DFT results

HfIn₂ intermetallic (space group Cmcm)
functional: r2SCAN
mean Bader charge on hafnium atoms: 1.03 e
mean Bader charge on indium atoms: -0.51 e

yttrium nickel phosphide (YNi₂P₂) (space group I4/mmm)
functional: r2SCAN
mean Bader charge on yttrium atoms: 1.73 e
mean Bader charge on nickel atoms: -0.06 e
mean Bader charge on phosphorus atoms: -0.81 e